Calculated properties

Sr3Ni2Sb4 [C2/m]
functional: r²SCAN+rVV10
colour parameter L*: 72
CIE a*: 0.00
b*: 5
C*: 5

Sr2Zn2GeSi [P-6m2, No. 187]
functional: DFT (r2SCAN)
colour parameter L*: 77
CIE a*: -4
b*: 12
C*: 13

NdRh3B2 [P6/mmm, No. 191]
functional: DFT (r2SCAN)
colour parameter L*: 77
CIE a*: 4
b*: 6
C*: 7

Zr6Cu16Al7 [Fm-3m, No. 225]
functional: DFT (r2SCAN)
colour parameter L*: 80
CIE a*: -2
b*: 9
C*: 9

LaFe2Al2B [P4/mmm]
functional: DFT (r2SCAN)
colour parameter L*: 73
CIE a*: -1
b*: 1
C*: 1

FrIrCl6 [R-3m, No. 166]
functional: r²SCAN+rVV10
colour parameter L*: 28
CIE a*: 3
b*: -18
C*: 19

Ti2Ta2C3 [C2/m, No. 12]
functional: DFT (r2SCAN)
colour parameter L*: 75
CIE a*: -1
b*: 3
C*: 3

Sc6CSb2 [Fm-3m, No. 225]
functional: DFT (r2SCAN)
colour parameter L*: 64
CIE a*: 5
b*: -5
C*: 7

YPt2B [P6222, No. 180]
functional: DFT (r2SCAN)
colour parameter L*: 75
CIE a*: 1
b*: 5
C*: 5

Sc3NbRu4 [I4/mmm, No. 139]
functional: DFT (r2SCAN)
colour parameter L*: 77
CIE a*: 0.00
b*: 1
C*: 1

Y2MgRh2 [C2/c, No. 15]
functional: DFT (r2SCAN)
colour parameter L*: 76
CIE a*: 1
b*: -2
C*: 2

SrMg8Rh4 [I4/mmm, No. 139]
functional: DFT (r2SCAN)
colour parameter L*: 79
CIE a*: -1
b*: 7
C*: 7

Ce3Ir2B2N3 [I4/mmm]
functional: DFT (r2SCAN)
colour parameter L*: 68
CIE a*: 3
b*: -2
C*: 3

Sr4MgTi3O12 [Im-3m, No. 229]
functional: DFT (r2SCAN)
colour parameter L*: 38
CIE a*: -3
b*: -9
C*: 9

CeSi [Pnma]
functional: DFT (r2SCAN)
colour parameter L*: 73
CIE a*: 1
b*: -1
C*: 2

Sr2Co2O5 [Ima2, No. 46]
functional: r²SCAN+U
colour parameter L*: 53
CIE a*: -2
b*: -3
C*: 4